First-principles data

dhcp palladium by r2SCAN meta-GGA → Re(ε) at 633 nm -15, imaginary part of the dielectric constant at a wavelength of 633 nm 21
Li2SrI4 in C2/m by r²SCAN+rVV10 → abs(C_Q) for Sr 14.1 MHz, frequency of the uppermost Sr NQR line 2.31 MHz
In6GaN7 in R3 by SevenNet-l3i5+D3(BJ) (machine-learned potential) → arithmetic mean of the Voigt and Reuss shear moduli 50.98 GPa, E_VRH 136.0 GPa, C11 223.2 GPa, C12 101.3 GPa, C13 84.56 GPa, C33 241.9 GPa
manganese bismuth selenide in C2/m by r²SCAN+rVV10 and HSE06 → centre of the most intense infrared absorption band 108 1/cm, integrated IR intensity (strongest peak) 651 km/mol, total IR intensity 3016 km/mol, highest infrared-active longitudinal optical mode frequency 228 1/cm